Computed values

We ran PBEsol+DMFT on a (110)-oriented surface of Ni5Ge (space group #67) (film thickness 4.0 Å) and found that its electronic specific heat coefficient is 80.28 mJ/(mol K²).